crystal; symmetry; method; remark; result
Ag2Pt2Ti2O9; P-3c1; r2SCAN; -; magnetic moment 0.00 μB/formula unit
HfRuTe; F-43m; r2SCAN; -; net magnetic moment 0.00 μB/formula unit
K2PdTe2; Immm; HSE06; -; net moment 0.00 μB/formula unit
Sc2BeBC2; Imm2; r2SCAN; -; magnetic moment 0.00 μB per formula unit
Y3In3SnTe7; R3; r2SCAN; -; magnetic moment 0.00 μB per formula unit
MnIn; P6/mmm; HISS; another spin order may be lower; magnetic moment 4.23 μB per formula unit
IrTeCl; P63mc; r2SCAN+D4; -; magnetic moment per formula unit 0.00 μB
Cs2RbCrF6; Fm-3m; HSEsol; -; total magnetic moment 3.0 μB/formula unit
K2Sc12Ge3PS11; P1; r2SCAN; -; total spin moment 0.00 μB/formula unit
1T-SnSe2; P-3m1; r2SCAN+rVV10; -; magnetic moment 0.00 μB per formula unit
AgPH2S; P41; r2SCANh; -; net magnetic moment per formula unit 0.00 μB
Mg4In2N; I41/amd; r2SCAN; -; magnetic moment per formula unit 0.00 μB